DFT results

DFT (r2SCAN) gives Zr3Sn (I-4) a conventional cell volume (Z = 8) of 753.0 Å³.
hybrid DFT (HSE06) predicts that LaAuIn5 (P4/mmm) has a volume of the unit cell of 179.7 Å³, a number of formula units Z of 1 and a volume per atom of 25.68 Å³.